## LiScSn2O6 (space group R3, no. 146)
GGA-PBEsol results
unit cell volume (hexagonal axes, Z = 3): 344.2 Å³

## MgCd2SSe2 (space group Cmc2_1, no. 36)
r²SCAN results
unit cell volume (Z = 4): 640.6 Å³

## La3CuSnSe7 (space group P6_3, no. 173)
GGA-PBEsol results
unit cell volume: 610.1 Å³
number of atoms in the cell: 24

## HfZrO4 (space group P-4m2, no. 115)
r²SCAN results
unit cell volume (6 atoms): 67.20 Å³